First-principles data

LuC (Fm-3m) / r²SCAN / volume of the unit cell 115.9 Å³ / number of atoms in the cell 8